Calculated properties

NbRhPtCu (I-4m2) was studied in PBEsol, where its volume of the conventional unit cell equals 113.9 Å³, its number of formula units Z equals 2 and its volume per atom equals 14.23 Å³.
zincblende Si0.5Ge0.5 was studied in PBEsol, where its volume of the conventional unit cell (8 atoms) equals 171.6 Å³.
Within r2SCAN+rVV10, Na2CoBr4 (No. 65) is found to have a volume of the conventional unit cell (14 atoms) of 376.2 Å³ and a volume per atom of 26.87 Å³.
Within r2SCAN+rVV10, NaAgHfCl6 (No. 163) is found to have a volume of the conventional unit cell (Z = 2) of 450.9 Å³.
Pt5AuZn6 (No. 65) was studied in r2SCAN, where its volume of the conventional unit cell equals 344.9 Å³ and its number of formula units Z equals 2.
Within r2SCAN+U, TiRuO4 (No. 88) is found to have a volume of the conventional unit cell (Z = 8) of 506.4 Å³ and a volume per atom of 10.55 Å³.
Ba7B4S13 (C2/c) was studied in r2SCAN+rVV10, where its volume of the conventional unit cell (96 atoms) equals 2461 Å³.
NaMn2N3 (No. 12) was studied in r2SCAN, where its volume of the conventional unit cell (Z = 4) equals 223.9 Å³.
Within r2SCAN, ScGe2SbSe5 (No. 8) is found to have a volume of the conventional unit cell of 456.7 Å³ and a number of atoms in the cell of 18.
Mn6SbO12 (P-1) was studied in HSE06, where its volume of the conventional unit cell (Z = 1) equals 195.5 Å³.
Within r2SCAN, CaZr2C2O (P4/nmm) is found to have a volume of the conventional unit cell of 160.0 Å³ and a number of formula units Z of 2.
BiGeTe3 (No. 162) was studied in r2SCANh, where its volume of the conventional unit cell equals 356.8 Å³ and its number of atoms in the cell equals 10.
Ti2GaSnGe2 (No. 1) was studied in PBEsol, where its volume of the conventional unit cell equals 201.9 Å³ and its number of formula units Z equals 2.
Within PBEsol, Ba2Cu2STeSe (No. 8) is found to have a volume of the conventional unit cell (Z = 2) of 348.6 Å³.
SrMg3In (No. 194) was studied in r2SCAN, where its volume of the conventional unit cell equals 310.5 Å³, its number of formula units Z equals 2 and its volume per atom equals 31.05 Å³.
Within r2SCAN, LiP2 (P21/c) is found to have a volume of the conventional unit cell (12 atoms) of 222.7 Å³.
Within SevenNet-0 (machine-learned potential), Nb5Mo3 (P4/mmm) is found to have a volume of the conventional unit cell (Z = 1) of 139.0 Å³.
rocksalt BaTe (No. 225) was studied in r2SCAN-L, where its volume of the conventional unit cell equals 347.6 Å³, its number of atoms in the cell equals 8 and its volume per atom equals 43.45 Å³.
spinel ZnGa2O4 (Fd-3m) was studied in PBE, where its volume of the conventional unit cell (Z = 8) equals 603.1 Å³.
Within PBEsol, CaMgS2 (No. 166) is found to have a volume of the conventional unit cell (hexagonal axes, Z = 3) of 237.5 Å³.
Within vdW-DF3-opt2, CsMgInS3 (No. 63) is found to have a volume of the conventional unit cell of 646.6 Å³, a number of formula units Z of 4 and a volume per atom of 26.94 Å³.
TiRuGe (P4/nmm) was studied in MACE-MPA-0 (machine-learned potential), where its volume of the conventional unit cell (6 atoms) equals 96.58 Å³.
Ca12Ga14O33 (I-4) was studied in r2SCAN, where its volume of the conventional unit cell (Z = 2) equals 1837 Å³.
Within r2SCAN0, Ba3Mg8Sb(PO4)8 (No. 2) is found to have a volume of the conventional unit cell (52 atoms) of 733.2 Å³ and a volume per atom of 14.10 Å³.